Q: What does DFT (r2SCAN) give for AgCuF₆ (space group R-3)?
A: The unit cell volume (hexagonal axes) is 323.9 Å³ and the number of formula units Z is 3.

Task: estimate the DFT (LDA) result for chalcopyrite CuAlS2 (space group I-42d).
Answer: volume of the unit cell (16 atoms) 280.8 Å³

Q: What does DFT-PBE give for Rh₂Cu (space group I4/mcm)?
A: The cell volume V is 166.6 Å³ and the number of formula units Z is 4.

Task: estimate the PBEsol+D3(BJ) result for wurtzite AlN.
Answer: unit cell volume (4 atoms) 41.19 Å³

Q: What does DFT (r2SCAN) give for CsSiH₅ (space group Imma)?
A: The unit cell volume is 417.2 Å³ and the number of formula units Z is 4.

Task: estimate the DFT-PBEsol result for CuInOTe (space group P4/nmm).
Answer: volume of the conventional unit cell 143.4 Å³ and number of formula units Z 2

Task: estimate the DFT (r2SCAN) result for ScGe₂ (space group Cmcm).
Answer: unit cell volume (12 atoms) 220.8 Å³

Q: What does TPSS give for Mg₂Rh (space group I4/mcm)?
A: The conventional cell volume is 222.3 Å³ and the number of atoms in the cell is 12.